At the hybrid DFT (HSE06) level, a configurationally random alloy of InₓBi₁₋ₓN (x = 0.75) in P6₃mc (remark: The cell didn't keep the structure that is given, since its atoms moved up to 1.4 Å from their sites, so its values are those of a distorted form) shows a calculated band gap of 1.11 eV. At the DFT (r2SCAN) level, BaAu2Al in P63/mmc shows an unscreened Drude ħω_p of 5.32 eV, a smallest principal value of unscreened ħω_p of 2.26 eV, an energy of the lowest plasmon mode of 7.99 eV, a Q_LSP (−ε′/ε″) at 633 nm of 0.49, a solar absorptance at zero transmittance of 38 % and a VLT (10 nm film) of 45 %. At the r2SCAN+rVV10 level, GaAlB₂O₆ in R3̄ shows a ρ_calc of 4.35 g/cm³, an energy relative to competing phases of -2 meV atom⁻¹ and a cohesive energy of 6.36 eV/atom. According to DFT (r2SCAN), CuPd₃Hf₂ in P4mm has an ε2^inter(3 eV) of 13 and an ε2^inter(5 eV) of 13.